Calculated properties

We ran r2SCAN+U on trigonal NiRuCl₆ (space group P312) and found that its conventional cell volume is 194.7 Å³ and its number of formula units Z is 1.
When rhombohedral Dy₁₅SbO₂₄ (space group R3) is calculated with r2SCAN, the volume of the conventional unit cell (hexagonal axes, Z = 3) is 1793 Å³.